Computed values

formula & symmetry & functional & result \\
\hline
Nd$_{2}$Zn$_{6}$PbGe$_{2}$ & Amm2 & r²SCAN & unit cell volume 434.1 Å³; number of atoms in the cell 22 \\
Hg$_{3}$Se$_{2}$Br$_{2}$ & C2/m & PBE+D3 & unit cell volume 1628 Å³; number of atoms in the cell 56 \\
CdHg$_{6}$Te$_{7}$ & R3m & BEEF-vdW & unit-cell volume (hexagonal axes, Z = 3) 1604 Å³ \\
Rb$_{2}$Pu$_{2}$HfS$_{6}$ & C2/m & r²SCAN+rVV10 & volume of the unit cell (22 atoms) 634.3 Å³ \\